Calculated properties

- rhombohedral Li₃Al₂ [#166]: optB86b-vdW volume of the unit cell (hexagonal axes, 15 atoms) 240.9 Å³, volume per atom 16.06 Å³
- orthorhombic CoRu₃Cu₃ [#44]: DFT-r2SCAN volume of the unit cell 177.0 Å³, number of formula units Z 2
- Y3ZrAl8 [P3m1]: DFT-r2SCAN volume of the unit cell 234.1 Å³, number of atoms in the cell 12, volume per atom 19.51 Å³
- CoSeBr2 [Fdd2]: r²SCAN+rVV10 volume of the unit cell 1514 Å³, number of formula units Z 16, volume per atom 23.66 Å³
- monoclinic NiAl₄ [#12]: EAM (force field) volume of the unit cell (Z = 2) 144.3 Å³
- rutile-type beryllium fluoride [#136]: DFT-r2SCAN volume of the unit cell 45.12 Å³, number of formula units Z 2, volume per atom 7.520 Å³
- Ni3B2 [Imma]: DFT-r2SCAN volume of the unit cell (20 atoms) 185.1 Å³
- tetragonal Ir₂GaB₂ [#139]: DFT (LDA) volume of the unit cell 112.2 Å³, number of formula units Z 2, volume per atom 11.22 Å³
- hexagonal LiIO₃ (lithium iodate) [#173]: DFT-PBEsol volume of the unit cell (Z = 2) 129.1 Å³
- Th2CuAl [Amm2]: DFT-r2SCAN volume of the unit cell 197.9 Å³, number of atoms in the cell 8
- TmNi2B2C [I4/mmm]: DFT-PBEsol volume of the unit cell (12 atoms) 124.1 Å³, volume per atom 10.34 Å³
- α-molybdenum disilicide: DFT-PBEsol volume of the unit cell 79.76 Å³, number of formula units Z 2
- hexagonal LaZn₂Ga₃ [#191]: MACE-MPA-0 (machine-learned potential) volume of the unit cell (6 atoms) 116.3 Å³
- trigonal NaLi₂YP₂ [#164]: DFT-r2SCAN volume of the unit cell (6 atoms) 105.7 Å³
- monoclinic In₂PSb [#12]: PET-MAD-S 1.6 (machine-learned potential) volume of the unit cell 194.9 Å³, number of formula units Z 2
- orthorhombic Na₃FeO₄ (sodium ferrate(V)) [#31]: DFT-r2SCAN volume of the unit cell (Z = 2) 199.8 Å³
- monoclinic SrAc₂HfO₆ [#14]: DFT-r2SCAN volume of the unit cell (20 atoms) 321.6 Å³
- monoclinic TiCl₄ (titanium tetrachloride) [#13]: PBE+D3(BJ) volume of the unit cell 248.0 Å³, number of formula units Z 2
- monoclinic V₃Mo₆Cr₂ [#12]: DFT-r2SCAN volume of the unit cell 318.8 Å³, number of atoms in the cell 22
- Rb2VF2Br4 [I4/mmm]: DFT-HSE06 volume of the unit cell (18 atoms) 558.5 Å³, volume per atom 31.03 Å³
- triclinic Al₃Ga₅Te₂Se₂S₄ [#1]: DFT (LDA) volume of the unit cell (16 atoms) 397.8 Å³
- trigonal Ti₂S₂SeTe [#156]: DFT (LDA) volume of the unit cell (6 atoms) 118.5 Å³
- tetragonal SiS₂ (silicon disulfide) [#137]: DFT (LDA) volume of the unit cell 118.5 Å³, number of formula units Z 2, volume per atom 19.75 Å³
- trigonal GaSi [#164]: DFT-r2SCAN volume of the unit cell 87.40 Å³, number of formula units Z 2, volume per atom 21.85 Å³